{"formula": "CuMg30TiO32", "sg": "P4/mmm", "xc": "r²SCAN+U", "magnitude of C_Q(Ti) [MHz]": 8.04, "highest-frequency Ti NQR line [MHz]": 1.72}
{"formula": "Hf2ZrIr", "sg": "Cmcm", "xc": "r²SCAN", "magnitude of C_Q(Zr) [MHz]": 38.7, "highest-frequency Zr NQR line [MHz]": 10.7}
{"formula": "tetragonal CaRuSb2", "sg": "P4/nmm", "xc": "r²SCAN", "magnitude of C_Q(Ru) [MHz]": 36.0, "highest-frequency Ru NQR line [MHz]": 10.8}
{"formula": "tetragonal SrThNb2O8", "sg": "I-4", "xc": "r²SCAN", "magnitude of C_Q(Th) [MHz]": 969, "highest-frequency Th NQR line [MHz]": 291}
{"formula": "CaPd", "sg": "Pnma", "xc": "r²SCAN", "magnitude of C_Q(Pd) [MHz]": 72.7, "highest-frequency Pd NQR line [MHz]": 20.6}
{"formula": "orthorhombic LiMg2TcN4", "sg": "Pmn2_1", "xc": "r²SCAN", "magnitude of C_Q(Mg) [MHz]": 2.81, "highest-frequency Mg NQR line [MHz]": 0.829, "technetium electric field gradient (V_zz) [×10²¹ V/m²]": 2.91, "asymmetry parameter of the electric field gradient at Tc": 0.91, "magnitude of C_Q(Tc) [MHz]": 9.07, "highest-frequency Tc NQR line [MHz]": 1.41}
{"formula": "BaAu2As2", "sg": "C2/m", "xc": "r²SCAN", "magnitude of C_Q(As) [MHz]": 118, "highest-frequency As NQR line [MHz]": 62.3}
{"formula": "monoclinic ordered Mg0.5Zn0.5Zr", "sg": "Cm", "xc": "r²SCAN", "magnitude of C_Q(Zn) [MHz]": 12.1, "highest-frequency Zn NQR line [MHz]": 3.61}
{"formula": "monoclinic DyMoO4Cl", "sg": "C2/m", "xc": "r²SCAN", "magnitude of C_Q(Cl) [MHz]": 7.74, "highest-frequency Cl NQR line [MHz]": 4.00}
{"formula": "Sc2MgTiN", "sg": "P4/mmm", "xc": "r²SCAN", "magnitude of C_Q(Mg) [MHz]": 0.729, "highest-frequency Mg NQR line [MHz]": 0.219, "titanium electric field gradient (V_zz) [×10²¹ V/m²]": -9.52, "asymmetry parameter of the electric field gradient at Ti": 0.00, "magnitude of C_Q(Ti) [MHz]": 56.9, "highest-frequency Ti NQR line [MHz]": 12.2}
{"formula": "Sc3Ni4Ge2Si2", "sg": "Immm", "xc": "r²SCAN", "magnitude of C_Q(Ge) [MHz]": 28.1, "highest-frequency Ge NQR line [MHz]": 4.50, "silicon electric field gradient (V_zz) [×10²¹ V/m²]": 2.97, "asymmetry parameter of the electric field gradient at Si": 0.48}
{"formula": "alpha-Zn2V2O7", "xc": "r²SCAN", "magnitude of C_Q(V) [MHz]": 4.01, "highest-frequency V NQR line [MHz]": 0.839}